Simulation summary

AlCu5O4 (No. 2) by r²SCAN -> unit cell volume 419.2 Å³, number of formula units Z 4
Au2N8Ti3Zr6 (No. 194) by r²SCAN -> cell volume V 475.8 Å³, number of formula units Z 2
CsGaSe4Zn2 (No. 23) by DFT-LDA -> unit cell volume (16 atoms) 449.0 Å³
LaZrPd2Sb2 (P-3m1) by r2SCAN+SOC -> unit cell volume (Z = 1) 136.0 Å³
Cu3O10Re2 (No. 166) by r2SCAN+U -> volume of the unit cell (hexagonal axes) 707.4 Å³, number of formula units Z 3, volume per atom 15.72 Å³
C3Mo4V2 (No. 157) by mBEEF -> unit cell volume (Z = 1) 105.8 Å³
HfNbSi (Ima2) by r²SCAN -> unit-cell volume (12 atoms) 207.7 Å³
GaPdY2 (No. 225) by GGA-PBEsol -> cell volume (16 atoms) 344.7 Å³
BiK2S2Se2Y (No. 10) by HSE -> cell volume (Z = 1) 226.2 Å³
BaPbNb2O6 (Fm-3m) by GGA-PBE -> conventional cell volume (Z = 4) 551.5 Å³
vacancy-ordered double perovskite Cl6Cs2Sn by PET-OMAD-S (machine-learned potential) -> cell volume V 1108 Å³, number of atoms in the cell 36, volume per atom 30.77 Å³
ordered LiInSe0.5S1.5 (No. 5) by r2SCAN+D3(BJ)-ATM -> volume of the conventional unit cell 372.0 Å³, number of atoms in the cell 16
AlBHfTi2 (No. 123) by HSE -> cell volume (Z = 1) 82.13 Å³
Na2SSe3SnZn (No. 8) by HSE -> cell volume V 408.5 Å³, number of formula units Z 2, volume per atom 25.53 Å³
Al3As2P (No. 156) by GFN1-xTB (tight binding) -> conventional cell volume 129.1 Å³, number of atoms in the cell 6, volume per atom 21.51 Å³
AuBiF4 (No. 141) by vdW-DF -> unit-cell volume 409.2 Å³, number of atoms in the cell 24
C24H23BrO3 (No. 1) by r2SCAN+rVV10 -> volume of the conventional unit cell (Z = 1) 485.5 Å³, volume per atom 9.520 Å³
In16LaO48Sc15 (No. 146) by r2SCANh -> volume of the unit cell (hexagonal axes) 2942 Å³, number of atoms in the cell 240
Au8InSb4 (No. 2) by r²SCAN -> cell volume 290.7 Å³, number of atoms in the cell 13
ordered Na0.5Li0.5TaS2 (No. 164) by GGA-PBEsol -> conventional cell volume (8 atoms) 130.3 Å³, volume per atom 16.29 Å³
BrCsK8 (No. 166) by r²SCAN -> unit-cell volume (hexagonal axes, 60 atoms) 4309 Å³, volume per atom 71.82 Å³
Ag7AsS6 (No. 198) by r2SCAN+rVV10 -> unit cell volume 1131 Å³, number of atoms in the cell 56
CoPdY4 (No. 15) by MACE-MPA-0 (machine-learned potential) -> unit cell volume 609.7 Å³, number of formula units Z 4
ordered Cd0.5Hg0.5S (No. 115) by GGA-PBE -> cell volume 105.8 Å³, number of atoms in the cell 4
CGeSn4 (No. 156) by LAK -> unit-cell volume 170.0 Å³, number of formula units Z 1
Cs2F6RbSb (No. 225) by HSE -> unit cell volume (Z = 4) 937.3 Å³
CoRbSe2 (No. 119) by r²SCAN -> unit-cell volume (8 atoms) 201.9 Å³
O3ScTi (No. 31) by GGA-PBEsol -> unit cell volume (Z = 4) 192.4 Å³, volume per atom 9.620 Å³
VRh (Pm-3m) by optPBE-vdW -> cell volume V 28.34 Å³, number of atoms in the cell 2
CuHfP (No. 187) by HSE -> volume of the unit cell 44.44 Å³, number of formula units Z 1
AuCu4Ni2Pd5 (No. 123) by GGA-PBEsol -> unit cell volume (Z = 1) 157.0 Å³
MgS (No. 186) by MACE-MPA-0 (machine-learned potential) -> conventional cell volume (16 atoms) 371.6 Å³